DFT results

According to r2SCAN+rVV10, the bismuth cadmium sulfide Bi2CdS4 (C2/m) has an E_above_hull of 0.0 meV atom⁻¹, a cohesive energy of 3.23 eV atom⁻¹, a density of 6.41 g/cm^3 and a formation energy with SOC of -0.458 eV atom⁻¹.